Q: What does r2SCAN+U+rVV10 give for NaMnBr₅ [P1̄]?
A: The mean Bader charge (Na) is 0.88 e, the mean Bader charge (Mn) is 1.42 e and the mean Bader charge (Br) is -0.46 e.

Q: What does r2SCAN+rVV10 give for FeVSe₂ [P4̄m2]?
A: The mean Bader charge (Fe) is 0.46 e, the mean Bader charge (V) is 1.18 e and the mean Bader charge (Se) is -0.82 e.

Q: What does r²SCAN give for FeIrZn [Imm2]?
A: The mean Bader charge (Fe) is 0.63 e, the mean Bader charge (Ir) is -0.97 e and the mean Bader charge (Zn) is 0.34 e.

Q: What does r2SCAN+rVV10 give for Rb8I3BrCl4 [R-3m]?
A: The mean Bader charge (Rb) is 0.84 e, the mean Bader charge (I) is -0.81 e, the mean Bader charge (Br) is -0.85 e and the mean Bader charge (Cl) is -0.86 e.